We ran r2SCAN on PtGe$_{4}$ (platinum germanide) in Ccce, No. 68 and found that its rms Fermi velocity is 5.56 10⁵ m/s, its a-axis plasma frequency is 2.61 eV, its unscreened plasma frequency along b is 2.45 eV and its plasma frequency ω$_{p}$ along c is 3.08 eV. When CaAgGe2 in Pnma is calculated with r2SCAN, the rms Fermi velocity is 5.93 10⁵ m/s, the a-axis plasma frequency is 3.07 eV, the unscreened plasma frequency along b is 4.43 eV and the plasma frequency ω$_{p}$ along c is 2.03 eV. When Zr$_{3}$Ti$_{3}$N (zirconium titanium nitride) in Fd$\bar{3}$m, No. 227 is calculated with r2SCAN, the rms Fermi velocity is 1.49 10⁵ m/s, the a-axis plasma frequency is 1.52 eV, the unscreened plasma frequency along b is 1.52 eV and the plasma frequency ω$_{p}$ along c is 1.52 eV.